First-principles data

## C$_4$H$_9$CuNO$_3$ in P2$_1$/c, #14
r²SCAN+rVV10 results
average N vibrational frequency ω$_{av}$: 685 cm⁻¹
average H vibrational frequency ω$_{av}$: 1703 cm⁻¹
average Cu vibrational frequency ω$_{av}$: 202 cm⁻¹
average C vibrational frequency ω$_{av}$: 843 cm⁻¹
average O vibrational frequency ω$_{av}$: 470 cm⁻¹

## indium gallium zinc oxide (InGaZnO$_4$) in P2/m, #10, Al–vacancy complex (Al$_{Ga}$–V$_{Zn}$), alloy with ordered site occupancy
HSE06 results
remark: the host may rearrange around Al_Ga–v_Zn(+1); a lower state of Al_Ga–v_Zn(+1) may be missing; the host may rearrange around Al_Ga–v_Zn(0); Al_Ga–v_Zn can rearrange into a lower defect
metastable trap level E$_t$ − E$_v$ (+1/0): 1.27 eV
metastable trap depth E$_c$ − E$_t$ (+1/0): 1.71 eV

## lithium vanadium disulfide (LiVS$_2$) in P6$_3$/mmc, #194
r²SCAN+rVV10 results
shear modulus G: 55 GPa
Young modulus: 129 GPa

## FeCo$_2$Ir intermetallic in Fm$\bar{3}$m, #225
r²SCAN results
magnetic moment: 2.01 Bohr magnetons per atom

## V$_2$Rh$_3$In intermetallic in P4/mmm, #123
r²SCAN results
Curie-Weiss temperature θ$_{CW}$: 274 K

## LaZn$_4$Ga$_2$ intermetallic in Cmmm, #65
r²SCAN results
lanthanum electric field gradient (V$_{zz}$): 4.68 ×10²¹ V/m²
electric field gradient asymmetry η at the lanthanum nucleus: 0.04
absolute value of eQV_zz/h at the lanthanum nucleus: 23.3 MHz
La NQR frequency ν$_{NQR}$ (highest line): 5.00 MHz
gallium electric field gradient (V$_{zz}$): 4.02 ×10²¹ V/m²
electric field gradient asymmetry η at the gallium nucleus: 0.20

## lutetium zinc selenide Lu$_2$ZnSe$_4$ in R$\bar{3}$m, #166
HSE06 results
computed minimum direct energy gap: 2.00 eV
computed E$_g$ (with SOC): 1.83 eV

## AuCu$_2$Zn intermetallic in I4/mmm, #139, In dopant on an Au site (In$_{Au}$), 1 out of 8
r²SCAN+D3(BJ)-ATM results
DOS near E$_F$ (about ±0.4 eV): 0.284 states/eV per atom

## sodium lead mercury chloride Na$_2$PbHgCl$_6$ in R3, #146, uniaxial strain ε = +0.75% along [1$\bar{1}$00]
r²SCAN results
total (electronic + ionic) dielectric constant: 12.5

## manganese selenogallate (MnGa$_2$Se$_4$) in I$\bar{4}$2m, #121
r²SCAN results
ΔE$_f$: -0.78 eV/atom

## MnNb3Se6 in P6322
r²SCAN results
shear modulus G: 44.5 GPa
Young modulus: 109 GPa
lateral contraction ratio ν: 0.22
D$_{calc}$: 6.37 g/cm³
bulk modulus B: 61.8 GPa
universal elastic anisotropy (A$_U$): 0.47

## VP$_2$S$_6$ in P1, #1, T = 600 K
r²SCAN+rVV10 results
κ-weighted median phonon group velocity for transport along the least conductive direction: 1.9 km/s
median lifetime of heat-carrying phonons along the direction of lowest thermal conductivity: 15 ps

## MnHfSnO6 in P42nm
r²SCAN+U results
volume per atom: 11.3 A^3/atom

## LiNbI6 in C2/m
r²SCAN+rVV10 results
m*$_e$ (∥ layers): 1.1 m_e
conduction-band density-of-states effective mass: 1.8 m_e
effective DOS N$_c$ (T = 300 K): 6.3e+19 cm^-3
ΔE to next CB: 0.13 eV
hole effective mass: 0.76 m_e
in-plane hole effective mass: 0.51 m_e

## silver niobium tungsten oxide AgNbWO$_6$ in P$\bar{3}$1c, #163
r²SCAN results
ab-plane effective electron mass: 1.6 m_e
m$_e$* along c: 12 m_e

## rubidium manganese neptunium telluride Rb$_3$MnNp$_2$Te$_6$ in C2/m, #12
r²SCAN+rVV10 results
site-projected magnetic moment of Mn: 4.52 μ_B
site-projected magnetic moment of Np: 3.68 μ_B